Ta3Nb4Pd (space group Pmmm) / r2SCAN meta-GGA / real relative permittivity (n² − k²) at 633 nm -8.3 / imaginary relative permittivity (2nk) at 633 nm 23